Computed values

With r²SCAN+D4, we obtain for Bi4Al3I13 (space group No. 8) a net magnetic moment of 0.00 μB per formula unit.
Calculations on MnGeO2 (space group No. 36) with LDA+U yield a total spin moment per formula unit of 0.00 μB.
With DFT-PBEsol, we obtain for CaPd2As (space group Pnma) a total spin moment of 0.00 μB/formula unit.
Calculations on Hf2TiNb4C5 (space group No. 2) with DFT (r2SCAN) yield a net moment of 0.00 μB/formula unit.
With DFT-PBEsol, we obtain for Ca3CoTiO6 (space group No. 167) (remark: another spin order may be lower) a total magnetic moment per formula unit of 3.00 μB.
With DFT (r2SCAN), we obtain for ZnSiN2 (space group I-42d) a magnetic moment of 0.00 μB per formula unit.
Calculations on hexagonal MoP with DFT (r2SCAN) yield a net magnetic moment of 0.00 μB per formula unit.
Calculations on NiCuAl (space group No. 63) with DFT (r2SCAN) yield a magnetic moment per formula unit of 0.00 μB.
Calculations on Fe5MnCoNi5 (space group No. 8) with hybrid DFT (HSE06) (remark: another spin order may be lower) yield a total magnetic moment per formula unit of 24.22 μB.
Calculations on IrWO4 (space group No. 109) with AM05 yield a magnetic moment per formula unit of 0.00 μB.
With r²SCAN+U+rVV10, we obtain for Ra2VBr6 (space group No. 14) a total spin moment of 0.00 μB per formula unit.
With DFT (r2SCAN), we obtain for C15 CaPd2 (space group Fd-3m) a total magnetic moment per formula unit of 0.00 μB.
Calculations on K2In2BiSb (space group No. 129) with DFT-PBEsol yield a magnetic moment of 0.00 μB per formula unit.
With DFT (LDA), we obtain for Ru4S3OCl4 (space group No. 156) a magnetic moment of 0.00 μB/formula unit.
With rev-vdW-DF2, we obtain for MnHfO2Br2 (space group No. 35) a total magnetic moment of 0.00 μB per formula unit.
Calculations on Mg7Cd5O12 (space group No. 164) with DFT (r2SCAN) yield a magnetic moment of 0.00 μB/formula unit.
Calculations on AgFeI4 (space group No. 82) with rev-vdW-DF2 (remark: not the ground state) yield a total magnetic moment of 4.99 μB per formula unit.
With DFT (r2SCAN), we obtain for ThPt2Ge2 (space group No. 129) a net magnetic moment of 0.00 μB/formula unit.
With r²SCAN+rVV10, we obtain for LaMnNS (space group No. 129) a net magnetic moment per formula unit of 0.00 μB.
Calculations on Co6Pd2FeNi (space group No. 38) with DFT (LDA) (remark: another spin order may be lower) yield a total magnetic moment per formula unit of 13.41 μB.
With DFT (r2SCAN), we obtain for TiTaMoB6 (space group P-6m2) a total spin moment per formula unit of 0.00 μB.
With HSE06+D3, we obtain for TaBS (space group No. 164) a magnetic moment of 0.00 μB per formula unit.
With hybrid DFT (HSE06), we obtain for bixbyite-type Bi2O3 a magnetic moment of 0.00 μB/formula unit.
With DFT (r2SCAN), we obtain for Ca2ZrRuO6 (space group No. 14) a magnetic moment per formula unit of 2.0 μB.